Computed values

[r2SCAN meta-GGA] Sr2Zn4In3Ge [P-4m2]: energy width ΔE of the hyperbolic window = 0.00 eV, interband ε2 averaged over 800–2500 nm = 31
[r2SCAN meta-GGA] Ba-Rh-Ga compound Ba2RhGa7 [P-4m2]: energy width ΔE of the hyperbolic window = 0.00 eV, interband ε2 averaged over 800–2500 nm = 35
[r2SCAN meta-GGA] Ca-Ni-Rh-Ga compound CaNiRhGa2 [I-4m2]: energy width ΔE of the hyperbolic window = 0.00 eV, interband ε2 averaged over 800–2500 nm = 31
[r2SCAN meta-GGA] La-Rh-Au compound La5Rh2Au5 [C2/m]: energy width ΔE of the hyperbolic window = 0.00 eV, interband ε2 averaged over 800–2500 nm = 36
[r2SCAN meta-GGA] Ta-Nb compound Ta2Nb3 [C2/m]: energy width ΔE of the hyperbolic window = 0.00 eV, interband ε2 averaged over 800–2500 nm = 22
[r2SCAN meta-GGA] La-Sc-Cu compound LaSc4Cu5 [P4/mmm]: energy width ΔE of the hyperbolic window = 0.00 eV, interband ε2 averaged over 800–2500 nm = 31
[r2SCAN meta-GGA] SrAgSi [P-6m2]: energy width ΔE of the hyperbolic window = 0.05 eV, interband ε2 averaged over 800–2500 nm = 11
[r2SCAN+rVV10] Sr2BiTe (strontium bismuth telluride) [Cmcm]: energy width ΔE of the hyperbolic window = 0.74 eV, interband ε2 averaged over 800–2500 nm = 1.7